{"formula": "Au5Cr", "sg": "Cmmm", "case": "(001) in-plane biaxial strain of -2.25%", "xc": "r2SCAN meta-GGA", "lattice parameter a [Å]": 4.062, "b-axis length [Å]": 12.03, "unit-cell parameter c [Å]": 4.168, "theoretical density [g/cc]": 16.91, "mean nearest-neighbour (NN) spacing [Å]": 2.828, "minimum distance from Cr to its nearest neighbors [Å]": 2.823}
{"formula": "Al3BN4", "sg": "Cm", "case": "holes", "xc": "HSE06 + SOC", "S (600 K, doping 1e+18 cm⁻³) [μV/K]": 707, "S (600 K, doping 1e+19 cm⁻³) [μV/K]": 509, "S (600 K, doping 1e+20 cm⁻³) [μV/K]": 317, "S (600 K, doping 1e+21 cm⁻³) [μV/K]": 157}